First-principles data

r2SCAN, with a core hole gives AuZrN₂ in P6₃/mmc (element: Zr) an average Zr 3d5/2 binding energy (core-hole method) of 179.15 eV and a maximum Zr 3d5/2 BE difference between sites of 0.00 eV.